Calculated properties

Calculations on Cs4GeO4 (space group P-1) with r²SCAN yield an electrons per atom (filled shells, Cs 5p) of 5.9, a band centre from the valence band top (filled shells, Cs 5p) of -7.77 eV, an electrons per atom (filled shells, Ge 4s) of 0.6, a band centre from the valence band top (filled shells, Ge 4s) of -5.38 eV, an electrons per atom (filled shells, Ge 4p) of 1.0 and a band centre from the valence band top (filled shells, Ge 4p) of -2.59 eV.
Calculations on Pu<sub>3</sub>Pd<sub>4</sub> (space group R-3, No. 148) with r²SCAN yield a permittivity at 633 nm (ε2) of 20.